DFT results

crystal	symmetry	case	functional	remark	result	observed
K3Y2NpS6	C2/m, No. 12	-	r2SCAN+rVV10	-	maximum local spin magnetic moment μ_spin within a sphere 3.64 μ_B	-
MgB4	Pnma	-	r2SCAN with the gap of HSE06, with independent particles	-	highest principal refractive index n_max (1550 nm) 3.53	-
Ba5(BO3)3(CN)	C2221, No. 20	-	DFT-r2SCAN	-	ω_LO,max 2120 cm⁻¹	-
Yb on Ge(001)	-	-	r2SCAN with HSE06 band edges	-	n-type barrier height 0.26 eV; p-type barrier height 0.39 eV	-
Ti4CoCu	P4/mmm, No. 123	-	DFT-PBEsol	-	net magnetic moment μ 0.04 μB per atom	-
Ti6CO2	P-31m, No. 162	-	DFT-r2SCAN	-	K_0 196 GPa	-
CaK2Se2	P-3m1, No. 164	-	PET-OMAD-S (machine-learned potential)	-	Voigt–Reuss–Hill shear modulus 10.78 GPa; Young's modulus (Voigt–Reuss–Hill average) 27.81 GPa; elastic stiffness constant C11 38.19 GPa; elastic stiffness constant C12 19.08 GPa; elastic stiffness constant C13 16.00 GPa; elastic stiffness constant C33 25.58 GPa	-
RhPt	P4/nmm, No. 129	-	HSE12	-	lowest q = 0 optical phonon frequency ν_opt (minus sign if imaginary) 88.13 cm⁻¹	-
Ba4Ga2O7	P21/c	interstitial Ga	DFT-HSE06	-	E(2−/3−) - E_VBM 4.84 eV; E_CBM - E(2−/3−) 0.20 eV	-
ScPdPtZn	F-43m, No. 216	-	DFT-r2SCAN	-	calculated band gap with SOC 0.00 eV	-
Ta4Ir5Sb5	I-4, No. 82	-	DFT-r2SCAN	-	nonlinear optical Miller delta δ_M 0.000 pm/V	-
SrRhCoSnSi	Imm2, No. 44	-	DFT-r2SCAN	-	average DOS within approximately ±0.2 eV of the Fermi level 0.345 states/eV per atom	-
TiNbMoPd	P4mm, No. 99	-	DFT-r2SCAN	-	mean atoms-in-molecules (AIM) charge on Ti 1.27 e; mean atoms-in-molecules (AIM) charge on Nb 0.78 e; mean atoms-in-molecules (AIM) charge on Mo -0.79 e; mean atoms-in-molecules (AIM) charge on Pd -1.26 e	-
zinc-blende HgSe	F-43m	-	vdW-DF3-opt2	-	elastic stiffness constant C33 55.1 GPa; elastic stiffness constant C44 19.0 GPa; elastic stiffness constant C66 19.0 GPa	C44 22 GPa (single crystal, 298 K)
CsGeSbI6	P312, No. 149	at 4 GPa	DFT (LDA)	-	calculated smallest direct gap 1.753 eV	-
Sm2Rh3Ge	R-3m, No. 166	-	DFT-r2SCAN	-	Drude plasma frequency 4.47 eV; r.m.s. Fermi speed 5.16 ×10⁵ m/s; product of electrical resistivity ρ and carrier mean free path λ 13.3 ×10⁻¹⁶ Ω m²; ω_p,min 3.75 eV; largest principal value of ω_p 5.65 eV; ρ_0λ along the best axis 8.81 ×10⁻¹⁶ Ω m²	-
NaLi3Si6	Pnma, No. 62	-	r2SCAN+SOC	The undoped crystal's own electrons and holes change the coefficient by 10 μV/K or more up to 10¹⁸ per cm³ at 300 K, up to 10¹⁹ at 600 K and up to 10²⁰ at 900 K, and the second set's often at heavier doping and lower temperature too. Those values hang on the gap, and on giving electrons and holes the same relaxation time. r2SCAN usually makes a gap too narrow. HSE06 gives these bands a gap of 0.47 eV	S_a (undoped, 300 K) 374 μV/K; S_a (undoped, 600 K) 196 μV/K; S_a (undoped, 900 K) 141 μV/K; Seebeck coefficient along b at zero doping and T = 300 K -340 μV/K; Seebeck coefficient along b at zero doping and T = 600 K -223 μV/K; Seebeck coefficient along b at zero doping and T = 900 K -190 μV/K	-
ZrMn6GaSn5	P-6m2	-	DFT-r2SCAN	-	largest atomic magnetic moment 3.52 μ_B; saturation magnetisation μ_0M_s 0.00 T; magnitude of the spin polarisation of the Fermi-level density of states 0.00 %; E(lowest non-FM order) − E(FM) -11 meV per magnetic atom	-
Cs4LaNp3O12	I4/mmm	-	r2SCAN+U	-	cesium electric field gradient (V_zz) 8.79 ×10²¹ V/m²; η of the EFG at Cs 0.54; abs(C_Q) for Cs 0.729 MHz; highest NQR transition frequency for Cs 0.151 MHz; lanthanum electric field gradient (V_zz) 7.53 ×10²¹ V/m²; η of the EFG at La 0.00	-
NaFeAl4O8	P2/m, No. 10	-	r2SCAN+U	-	largest atomic magnetic moment 3.88 μ_B; saturation magnetisation μ_0M_s 0.00 T; E(lowest non-FM order) − E(FM) -161 meV per magnetic atom	-
Mg6Rh2Ir	P-3m1, No. 164	-	DFT-r2SCAN	-	mean atoms-in-molecules (AIM) charge on Mg 1.50 e; mean atoms-in-molecules (AIM) charge on Rh -3.24 e; mean atoms-in-molecules (AIM) charge on Ir -2.52 e	-
β-lithium orthophosphate	-	-	DFT-r2SCAN	signs depend on the cell's orientation	electronic contribution to the electro-optic coefficient r33 0.16 pm/V; electronic contribution to the electro-optic coefficient r13 0.04 pm/V; electronic contribution to the electro-optic coefficient r23 0.10 pm/V; electronic contribution to the electro-optic coefficient r51 0.04 pm/V; electronic contribution to the electro-optic coefficient r42 0.10 pm/V	-
K2TcI4Br2	C2/m	-	r2SCAN+rVV10	-	E_f -1.02 eV atom⁻¹	-
melt-quenched amorphous Al0.62Y0.25Sr0.13Ox	-	-	r2SCAN+rVV10	a learned potential made the glass	glass-limit thermal conductivity at 300 K from Cahill's formula 1.1 W/m·K; Cahill–Pohl κ_min(T → ∞) 1.3 W/m·K; longitudinal sound velocity v_l 6.11 km s⁻¹; transverse sound velocity 3.31 km s⁻¹	-